First-principles data

crystal	space group	case	experimental value	functional	remark	result
InTaNi₂	P4/mmm	-	-	RPA@r²SCAN	-	heat of formation -0.18 eV/atom
DyPtAs	P6₃/mmc	-	-	r2SCAN	-	resistivity ρ at 300 K 46.0 micro-ohm cm
antimonene on HgI2	-	-	-	r²SCAN+rVV10	-	interlayer binding energy 9.58 meV Å⁻²; d_interlayer 3.717 Å; interfacial dipole step ΔV -0.103 eV
HfZr3O8	P-1	at 600 K	-	r2SCAN	-	Λ_median of heat-carrying phonons 15 nm; median group velocity of heat-carrying phonons 3.4 km s⁻¹; thermal-conductivity-weighted median phonon lifetime 4.0 ps
LiAlSi₅(001)	Cmc2₁	-	-	r2SCAN	may be polar	surface energy γ 0.77 J/m²
MgTi₂O₄	Fd-3m	(110) in-plane biaxial strain of +3%	unstrained MgTi2O4 (spinel, Fd-3m): density = 4.05 g/cm³ (pycnometry)	r2SCAN	-	volumetric mass density 3.932 g/cm^3; average nearest-neighbor distance ⟨d_NN⟩ 2.003 Å; shortest O–X distance (X in the first shell) 1.976 Å; longest O bond length in the first coordination shell 2.077 Å; ε_⊥ (normal to the (110) plane) -3.017 %
amorphous 61.1ZnO·19.8In₂O₃·19.2MgO	-	-	-	r²SCAN+rVV10	a learned potential made the glass; this method failed its lab check; its conductivities tend to be low	κ_AF at 300 K 0.764 W/(m·K); thermal diffusivity α at 300 K 0.294 mm²/s
Na3PuS4	P2/c	-	-	r2SCAN	-	electron effective mass at 19° from the normal to the ab plane 1.8 m_e; electron effective mass m_e* along the b direction 7.1 m_e; electron mass 19° off the a-axis 8.9 m_e
Zr₃Al₄C₆	R-3m	-	-	r2SCAN	-	resistivity at 300 K with current parallel to a 25 micro-ohm cm; electrical resistivity along the c axis at 300 K 270 micro-ohm cm
ZnTe	-	I_Te	-	r²SCAN+rVV10 with HSE06 band edges	-	(+1/0) CTL above the VBM 2.30 eV; (+1/0) CTL below the CBM 0.02 eV
ScSe₂	P-1	-	-	r²SCAN+rVV10	without LO-TO splitting	highest-frequency Γ mode without LO–TO splitting 305 cm^-1
YPd₂Al₅	Immm	-	-	r2SCAN	-	interband ε_2 at 0.5 eV 44; interband ε_2 at 0.75 eV 31; interband ε_2 at 1 eV 27; interband ε_2 at 1.25 eV 22; interband ε_2 at 1.5 eV 24; interband ε_2 at 2 eV 24
Ir₂PbB₂	I4/mmm	using the Ir₂GaB₂ cell parameters	-	r2SCAN	-	average nearest-neighbor distance ⟨d_NN⟩ 2.205 Å; ⟨d⟩ from the Pb site to its 8 NNs 2.720 Å
LaMg₂Ag₃	P4/mmm	-	-	r2SCAN	-	bare conduction-electron plasma energy E_p 5.70 eV; lowest bare plasma energy over all polarisations 4.54 eV; energy of the lowest plasmon mode 9.66 eV; −ε′/ε″ (633 nm) 0.77; total solar absorptance of an opaque surface 25 %; visible light transmittance of a 10 nm film 28 %
MgCoGa	Pmmm	-	-	r2SCAN	-	interband ε_2 at 0.5 eV 7.3; interband ε_2 at 0.75 eV 18; interband ε_2 at 1 eV 34; interband ε_2 at 1.25 eV 73; interband ε_2 at 1.5 eV 38; interband ε_2 at 2 eV 18
Y2GeSe4	Fd-3m	-	-	r²SCAN+rVV10	-	shear modulus μ 9.1 GPa; E 25.8 GPa; Poisson's ratio σ 0.42; volumetric mass density 4.67 g/cm^3; hydrostatic bulk modulus 51.9 GPa; universal elastic anisotropy index 0.00